DFT results

## Ba<sub>2</sub>Nb<sub>2</sub>O<sub>7</sub> (C2/m), T = 300 K
DFT (r2SCAN) results
intragrain lattice thermal conductivity along a for a grain size of 100 nm: 2.2 W/m·K
κ<sub>L</sub> along b in a single 100 nm grain: 1.3 W/m·K
κ<sub>L</sub> along c in a single 100 nm grain: 1.5 W/m·K

## 2H-AlN, complex formed by Be substituting for Al and B substituting for Al (Be<sub>Al</sub>–B<sub>Al</sub>)
hybrid DFT (HSE06) results
remark: shallow levels aren't counted
lowest stable charge state: -1 e

## La<sub>2</sub>CuFeO<sub>6</sub> (P2<sub>1</sub>/c)
DFT (r2SCAN) results
magnetic ordering (Curie) temperature: 740 K
mean-field critical temperature: 959 K
Curie–Weiss θ: -432 K
magnon bandwidth W: 471 meV
magnon stiffness constant D: 1120 meV Å²
exchange stiffness coefficient: 11 pJ/m

## Ti<sub>2</sub>Ni<sub>3</sub>Al (Cmmm)
DFT (r2SCAN) results
reflectivity (450 nm): 49 %
reflectivity (550 nm): 46 %
reflectivity (633 nm): 40 %
reflectivity (650 nm): 39 %

## Zn<sub>2</sub>Si<sub>2</sub>AsP<sub>3</sub> (C2)
HSE06 with spin-orbit coupling results
HSE06 direct–fundamental gap difference including SOC: 0.00 eV
E<sub>g</sub>(HSE06) − E<sub>g</sub>(HSE06+SOC): 0.02 eV

## TiNiPt<sub>6</sub> (P4/mmm)
DFT (r2SCAN) results
largest on-site spin moment (sphere-integrated): 1.09 μB

## Ca<sub>4</sub>Al<sub>3</sub>GaAs<sub>4</sub>O<sub>4</sub> (Cm)
r2SCAN+D3(BJ) results
m<sub>h</sub>* (harmonic average over directions): 0.302 m_e

## Zn2TeSe (Cm), Te on Zn's site, site 2a at 0.24 0 0.75
r2SCAN+rVV10 with HSE06 band edges results
photoluminescence linewidth at 300 K for recombination of a conduction-band electron with the defect in charge state +1: 0.32 eV

## C<sub>5</sub>H<sub>7</sub>N<sub>3</sub> (P2<sub>1</sub>2<sub>1</sub>2<sub>1</sub>)
r2SCAN+rVV10 results
electron band mass: 4.00 m_e

## Mg3CdSSeTe2 (Cm)
mBJ results
calculated E<sub>g</sub>: 2.55 eV

## V<sub>3</sub>AlN (Cmcm)
DFT (r2SCAN) results
N quadrupolar coupling constant C<sub>Q</sub> (absolute value): 0.202 MHz
highest-frequency N NQR line: 0.194 MHz

## Ca<sub>2</sub>Ni<sub>4</sub>GeP<sub>3</sub> (P-4m2)
DFT (r2SCAN) results
real relative permittivity (n² − k²) at 633 nm: -4.1
imaginary part of the dielectric constant at a wavelength of 633 nm: 11

## Hf<sub>2</sub>TiCN<sub>2</sub> (I4/mmm), in the unit cell of Hf<sub>2</sub>ZrCN<sub>2</sub>
DFT (r2SCAN) results
bulk resistivity at room temperature: 23.7 μΩ·cm

## 1T-TiSe<sub>2</sub> (P-3m1), electron transport
r2SCAN+SOC results
remark: The undoped crystal's own electrons and holes change the coefficient by 10 μV/K or more up to 10²¹ per cm³ at 300 K, up to 10²¹ at 600 K and up to 10²¹ at 900 K, and the second set's often at heavier doping and lower temperature too. Those values hang on the overlap, and on giving electrons and holes the same relaxation time. r2SCAN can close a real gap. HSE06 gives these bands no gap
thermopower at 600 K for a doping level of 1e+18 cm⁻³: -19 μV/K
thermopower at 600 K for a doping level of 1e+19 cm⁻³: -19 μV/K
thermopower at 600 K for a doping level of 1e+20 cm⁻³: -24 μV/K
thermopower at 600 K for a doping level of 1e+21 cm⁻³: -50 μV/K

## thortveitite-type In<sub>2</sub>Si<sub>2</sub>O<sub>7</sub>, Mg substituting for In (Mg<sub>In</sub>), Δμ at the growth limit of lowest defect ΔH<sub>f</sub>
r2SCAN with HSE06 band edges results
remark: further charges may be stable
energy of formation for net charge +2 with the electron chemical potential at the VBM: 2.47 eV
energy of formation for net charge 0 with the electron chemical potential at the VBM: 1.55 eV
energy of formation for net charge -1 with the electron chemical potential at the VBM: 3.20 eV

## Na<sub>2</sub>Cu<sub>3</sub>Ge<sub>4</sub>O<sub>12</sub> (P-1)
DFT (r2SCAN) results
bulk modulus: 64 GPa